First-principles data

| Crystal | Symmetry | System | Functional | Remark | Maximum stable charge [e] |
|---|---|---|---|---|---|
| monoclinic ZrO2 | P21/c, No. 14 | Ta at the Zr position next to Al at the Zr position | HSE06 | the host may rearrange around Al_Zr–Ta_Zr(+2); shallow levels aren't counted | 2 |